## RbNdO2 (R-3m)
r²SCAN results
remark: 4f moments left out
net moment per formula unit: 0.00 μB

## In1 Mn2 Ta1 (No. 123)
HSE06 results
remark: another spin order may be lower
net magnetic moment: 5.53 μB/formula unit

## Cu2 Li2 Si2 Y1 (No. 194)
r²SCAN results
net moment: 0.00 μB/formula unit

## Cd4 Mn1 Rh2 (No. 123)
HSE06 results
magnetic moment: 0.00 μB per formula unit

## Au1 P1 Si1 (No. 166)
HSE06 results
total spin moment per formula unit: 0.00 μB

## Ge9 K2 Rb2 (No. 107)
r²SCAN results
net moment per formula unit: 0.00 μB

## BaCaP2S6 (Pc)
PBE results
total spin moment: 0.00 μB/formula unit

## RuPtAl2 (Fm-3m)
r²SCAN results
magnetic moment: 0.00 μB per formula unit

## Al3 Co2 Li1 O8 (No. 160)
PBE+U results
remark: another spin order may be lower
magnetic moment: 2.00 μB/formula unit

## Li1 Mo1 O4 Rb1 (No. 9)
r2SCAN+rVV10 results
magnetic moment: 0.00 μB/formula unit

## F5 Fe1 K2 (No. 12)
r2SCAN+U results
net magnetic moment: 0.00 μB/formula unit

## Au1 Mn4 Ta1 (No. 216)
PBEsol results
remark: another spin order may be lower
total spin moment: 1.58 μB/formula unit